DFT results

Compound & Symmetry & Functional & Average distance from Ta to its 12 nearest neighbors [Å] \\
\hline
Rh2Ag2Cu10TaAl & Fmm2 & GGA-PBEsol & 2.641 \\